1. melilite-type Be₂Dy₂GeO₇: HSE (remark: 4f levels left out) calculated bandgap energy 6.34 eV
2. F₅Li₂MoO (space group Cm): r2SCAN+U electric field gradient V_zz at Li 0.041 ×10²¹ V/m², quadrupole asymmetry parameter for lithium 0.83, absolute value of the nuclear quadrupole coupling constant of lithium 0.040 MHz, Li NQR frequency ν_NQR (highest line) 0.022 MHz, electric field gradient V_zz at Mo 1.59 ×10²¹ V/m², quadrupole asymmetry parameter for molybdenum 0.78
3. PtIrO4 (space group P2/m): r²SCAN compression modulus 244 GPa
4. Aurivillius-phase Bi₂CaO₉Ta₂ (space group Cmc2₁), V(O), site 4a at 0 0.33 0.43: DD-RSH-CAM (remark: further charges may be stable) (+/2+) level relative to the valence band maximum 4.25 eV, (+/2+) level's depth below the conduction band minimum 0.75 eV, (0/+) level relative to the valence band maximum 4.57 eV, (0/+) level's depth below the conduction band minimum 0.43 eV
5. Cl₆MnSr (space group C2/c): r2SCAN+U+rVV10 absolute value of the nuclear quadrupole coupling constant of manganese 14.3 MHz, Mn NQR frequency ν_NQR (highest line) 4.28 MHz
6. CSi₂V₄ (space group Pbam): r²SCAN formation energy from the elements -0.58 eV/atom
7. AgInZn (space group P3m1): r²SCAN formation energy from the elements 0.07 eV/atom
8. ErInPt₄ (space group F-43m): r²SCAN compression modulus 183 GPa
9. Ag₅F₂O₄V (space group Amm2): r²SCAN bandgap pressure coefficient α_P 16.3 meV/GPa, calculated volume deformation potential of the band gap a_V -1.06 eV, calculated derivative of the smallest direct gap with respect to ln V -0.36 eV, bulk modulus −V(∂P/∂V) 64.8 GPa
10. CaHgTi2O6 (space group Pmc21): r²SCAN crystal density 6.30 g/cm^3, energy relative to the most stable decomposition products 30 meV atom⁻¹, atomization energy per atom 5.67 eV/atom
11. BBi₂Pd₆ (space group Fm-3m): GGA-PBEsol volume per atom 16.2 Å^3/atom
12. γ-brass Ir₂Zn₁₁: r²SCAN (remark: metallic, and in good metals electrons carry most of the heat) B/G 2.31, longitudinal sound velocity v_L 4.41 km s⁻¹, shear wave velocity 2.31 km s⁻¹, average elastic wave velocity v_m 2.58 km s⁻¹, θ_Debye 318 K, minimum lattice thermal conductivity κ_min 0.86 W m-1 K-1
13. cubic O₇V₂Zr (space group Pa-3), holes: HSE06 + SOC (remark: The holes are so heavy that they may hop rather than move in bands, which the calculation assumes) (S²σ/τ)_max at room temperature 14 ×10¹⁰ W/(m K² s)
14. Cu₂Y (space group Imma): BLYP formation energy from the elements -0.38 eV/atom
15. MoNi₃Pd₄ (space group I4/mmm), at 6 GPa: GGA-PBEsol volume per atom 12.7 Å^3/atom
16. HgP₂ (space group Pna2₁), at 600 K: r²SCAN thermal-conductivity-weighted median phonon group velocity 1.8 km s⁻¹
17. zircon-type HfO₄Si, Al(Si)–Ti(Hf) complex: HSE (+/2+) level relative to the valence band maximum 0.10 eV, (+/2+) level's depth below the conduction band minimum 7.14 eV, (0/+) level relative to the valence band maximum 0.30 eV, (0/+) level's depth below the conduction band minimum 6.94 eV, (-/0) level relative to the valence band maximum 0.70 eV, (-/0) level's depth below the conduction band minimum 6.54 eV
18. Yb2Pd3Ga9 (space group C2/c): r²SCAN average interband dielectric loss factor ε″ over the 800–2500 nm band 42
19. NbRu₂Ti (space group Cmcm): r²SCAN crystal density 9.429 g/cm^3, mean nearest-neighbour distance 2.678 Å, unit-cell parameter a 6.247 Å, length of lattice vector b 8.801 Å, c 4.393 Å, mean distance d_avg of the 8 nearest atoms from the Nb site 2.704 Å
20. Hf6CrSb2 (space group P-62m): r²SCAN absolute value of the nuclear quadrupole coupling constant of antimony 7.12 MHz, Sb NQR frequency ν_NQR (highest line) 2.14 MHz
21. CdHgS₅Zn₃ (space group R3m): MACE-MPA-0 (machine-learned potential) elastic stiffness coefficient c44 18.00 GPa, polycrystalline Poisson's ratio ν (Hill average) 0.334, longitudinal sound velocity v_l (polycrystalline) 4.252 km s⁻¹, transverse wave speed c_T in a polycrystalline solid 2.123 km s⁻¹, θ_D from the mean sound velocity 250.6 K
22. hexagonal GaTe (space group P63/mmc), at 600 K: r2SCAN+rVV10 median phonon mean free path for heat conduction 57 nm, thermal-conductivity-weighted median phonon group velocity 1.8 km s⁻¹, median lifetime of heat-carrying phonons 24 ps
23. InPt₃Sc₄ (space group P4/mmm): r²SCAN 3d-projected local density of states at the Fermi level per eV per scandium atom 0.52, 5d-projected local density of states at the Fermi level per eV per platinum atom 0.27, 5s-projected local density of states at the Fermi level per eV per indium atom 0.042, 5p-projected local density of states at the Fermi level per eV per indium atom 0.37
24. H₂MgO₈S₂ (space group P2₁/c): r²SCAN E_hull 0.0 meV atom⁻¹, atomization energy per atom 4.34 eV/atom, crystal density 2.48 g/cm^3